Formula	Space group	System	Theory	Remark	Result
La₂Cu₃Ga₅ intermetallic	P-4m2, No. 115	-	r²SCAN	-	unscreened plasma energy of free electrons 3.95 eV; least unscreened plasma energy over polarisations 3.21 eV; lowest plasmon 13.11 eV; plasmonic quality −ε1/ε2 at 633 nm 0.17; sunlight absorbed by an opaque piece 37 %; daylight through a 10 nm film 17 %
Pm-3m TlBr(100) on C2/m Al2O3(100)	-	-	r²SCAN+rVV10	-	work of separation 0.295 J/m²; shortest distance across 3.25 Å; interface dipole 0.0991 eV
La₁₀C₄I₁₅	P-1, No. 2	-	r²SCAN+rVV10	-	calculated band gap 0.0 eV
RbLi₂PuCl₆ (rubidium lithium plutonium chloride)	R-3, No. 148	-	r²SCAN+U	-	mean Bader charge (Rb) 0.90 e; mean Bader charge (Li) 0.92 e; mean Bader charge (Pu) 2.06 e; mean Bader charge (Cl) -0.80 e
AuTiF₆ (gold titanium fluoride)	P-1, No. 2	-	r²SCAN+U+rVV10	-	elastic constant (C11) 67.2 GPa; elastic constant (C12) 15.4 GPa; elastic constant (C13) 32.4 GPa; elastic constant (C22) 40.1 GPa; elastic constant (C23) 21.8 GPa; elastic constant (C33) 52.2 GPa
Y₂Zn₃Ge₄ (yttrium zinc germanide)	Cmce, No. 64	-	r²SCAN	-	volume 19 Å³ per atom
strontium metatantalate	P4/mmm, No. 123	niobium at the tantalum position, 1 out of 8	TPSS	doubtful: it includes the strain energy of another functional's geometry	substitution energy 1.3 eV
CaLuAgS₃ (calcium lutetium silver sulfide)	C2/m, No. 12	-	r²SCAN	-	mean Bader basin volume (Ag) 19.5 Å³; mean Bader basin volume (Ca) 14.0 Å³; mean Bader basin volume (Lu) 13.7 Å³; mean Bader basin volume (S) 27.2 Å³
TiSnO₄ (titanium tin oxide)	Cmmm, No. 65	using the HfSnO₄ cell parameters	DD-RSH-CAM	-	calculated band gap 3.8 eV
Cd7ZnTe8	F-43m	-	HSE06 with spin–orbit coupling	-	undoped Seebeck coefficient (900 K) -478 μV/K
SnS₂/MgPSe₃ vdW heterojunction	-	-	r²SCAN+rVV10	-	binding energy 11.9 meV/Å²; spacing 3.55 Å; interface dipole 0.0422 eV
Ce₂Fe₂O₅S₂	I4/mmm, No. 139	-	HSE	-	calculated band gap 1.3 eV
Na3AlO3	P21/c	-	r²SCAN shifted to the HSE06 gap	-	refractive index at long wavelengths 1.56; electronic permittivity 2.44; refractive index at 589 nm 1.58; birefringence at long wavelengths 0.010; birefringence at 589 nm 0.012; Abbe number 38
RbF·H2O	Pnma	electrons	r²SCAN with spin–orbit coupling	-	highest power factor over relaxation time (300 K) 3.0 ×10¹⁰ W/(m K² s); highest power factor over relaxation time (600 K) 8.3 ×10¹⁰ W/(m K² s); highest power factor over relaxation time (900 K) 15 ×10¹⁰ W/(m K² s)
ZnLaSn intermetallic	I4/mmm, No. 139	using the MgLaSn cell parameters	AM05	doubtful: the average over energy may be far from the value at the Fermi level itself, and can even change the other way	density of states within about 0.2 eV of the Fermi level 0.433 states/eV per atom
Ti₂PtNiAl₂ intermetallic	P-6m2, No. 187	-	HSE	-	calculated band gap 0.0 eV